First-principles data

Compound	Symmetry	Functional	Result
Zn(HSO₄)₂	P2₁/c	r2SCAN meta-GGA	shear modulus 22.1 GPa; Young's modulus 56.0 GPa; Poisson ratio 0.26; density 2.97 g/cm³; hydrostatic bulk modulus 34.6 GPa; universal anisotropy index 0.88
CaAg₂Au₄	I4/mmm	r2SCAN meta-GGA	shear modulus 25 GPa; Young's modulus 69 GPa